Calculated properties

DFT-PBEsol gives BaSrCa2O4 in P4/mmm (remark: doubtful: the cell and its end members may not have kept one structure) an energy relative to the composition-weighted average of BaSr3O4 and BaCa3O4 in their Pm-3m forms of 15.24 meV/atom.